DFT results

Within r²SCAN+rVV10, Tl2S3 (Cmc21) is found to have an electron mass (along b) of 0.30 m_e, an electron mass (along a) of 0.32 m_e and an electron mass (along c) of 0.33 m_e.

Within r2SCAN, Mg2SnSiN4 (I-42m) is found to have an electron mass (in the ab plane) of 0.24 m_e and an electron mass (along c) of 0.31 m_e.

CrMnAsO$_{6}$ (P4$_{2}$nm) was studied in r²SCAN+U, where its electron mass (in the ab plane) equals 0.81 m_e and its electron mass (along c) equals 22 m_e.

Within r2SCAN, PdAs$_{2}$ (C2/c) is found to have an electron mass (along b) of 0.15 m_e, an electron mass (at 3° from c) of 0.19 m_e and an electron mass (at 3° from the normal to the bc plane) of 0.43 m_e.

Within r²SCAN+rVV10, Ag$_{4}$BaBr$_{6}$ (I$\bar{4}$2m) is found to have an electron mass (in the ab plane) of 0.39 m_e and an electron mass (along c) of 0.31 m_e.

Within r²SCAN+rVV10, U$_{2}$LaRb$_{3}$Te$_{6}$ (C2/m) is found to have an electron mass (along b) of 0.47 m_e, an electron mass (at 2° from a) of 0.51 m_e and an electron mass (at 2° from the normal to the ab plane) of 0.70 m_e.

Within r²SCAN+rVV10, C$_{14}$H$_{8}$Cl$_{2}$N$_{4}$ (P2$_{1}$/c) is found to have an electron mass (along a) of 4.7 m_e.

MoRb2BrCl6 (P1) was studied in r²SCAN+U+rVV10, where its electron mass (at 11° from the normal to the ab plane) equals 6.3 m_e, its electron mass (at 8° from [1−10]) equals 24 m_e and its electron mass (at 17° from [110]) equals 49 m_e.

Within r2SCAN, NaNd(SO4)2·H2O (P3121) is found to have an electron mass (in the ab plane) of 0.61 m_e and an electron mass (along c) of 0.56 m_e.

Within r²SCAN+U+rVV10, VFrI$_{3}$ (P6$_{3}$/mmc) is found to have an electron mass (in the ab plane) of 3.6 m_e and an electron mass (along c) of 3.1 m_e.

Within r2SCAN, LaSF (P$\bar{6}$m2) is found to have an electron mass (in the ab plane) of 0.51 m_e and an electron mass (along c) of 0.41 m_e.

Cr$_{2}$SeSCl$_{2}$ (Pmm2) was studied in r²SCAN+rVV10, where its electron mass (along b) equals 0.17 m_e, its electron mass (along a) equals 10 m_e and its electron mass (along c) equals 38 m_e.